First-principles data

Task: estimate the PET-OMat-S (machine-learned potential) result for Ni₂Co₂SiGe₃ (space group Pm).
Answer: unit-cell volume (8 atoms) 104.5 Å³

Q: What does r²SCAN give for Hf₂B₂N (space group P6₃/mmc)?
A: The unit cell volume is 106.0 Å³ and the number of atoms in the cell is 10.